First-principles data

Crystal; Space group; Theory; Result
Cu12GaSi3; #123; r2SCAN; unit cell volume (16 atoms) 188.0 Å³
Ba8Pd3Pt2; C2/m; r2SCAN; "unit cell volume 1089 Å³; number of formula units Z 2"
LaInGa2O6; #61; r2SCAN; unit-cell volume (Z = 8) 1062 Å³
Co2PtNiAlSi; #24; r2SCAN; "volume of the unit cell 320.2 Å³; number of formula units Z 4"